compound, space group, method, result
Hf3NbCN3, Pm-3m, r2SCAN+SOC, volume of the unit cell 92.64 Å³; number of atoms in the cell 8
CrNiPt14, P4/mmm, r²SCAN, cell volume V 238.9 Å³; number of atoms in the cell 16
Cs2NH5, Cm, r²SCAN, volume of the unit cell 330.4 Å³; number of atoms in the cell 16
Fr2PuO4, I4/mmm, r2SCAN+U, volume of the unit cell 301.1 Å³; number of atoms in the cell 14
Ge1 P2 Zr6, "P-62m, No. 189", SevenNet-0 (machine-learned potential), cell volume V (Z = 1) 174.6 Å³
Al2 As3 In1, "Cc, No. 9", r²SCAN, cell volume V (Z = 4) 589.2 Å³; volume per atom 24.55 Å³
Ac6 O12 Te1, "R-3, No. 148", r²SCAN, volume of the unit cell (hexagonal axes) 1014 Å³; number of formula units Z 3; volume per atom 17.79 Å³
Al1 Sn1 Ta4, "I422, No. 97", MACE-MPA-0 (machine-learned potential), conventional cell volume (12 atoms) 222.6 Å³
Bi1 Sb1 Se2 Te1, "C2/m, No. 12", PBE+D3(BJ), volume of the conventional unit cell 579.2 Å³; number of formula units Z 4
Cu1 S3 Sb1, "Pnma, No. 62", HSE06, unit cell volume 486.0 Å³; number of formula units Z 4
Ag6 N1 O11 Tl1, "Fmm2, No. 42", r²SCAN, volume of the conventional unit cell 988.0 Å³; number of formula units Z 4; volume per atom 13.00 Å³
Nb2 S8 V1 W1, "Pmm2, No. 25", r2SCAN+D3(BJ)-ATM, unit cell volume (12 atoms) 227.1 Å³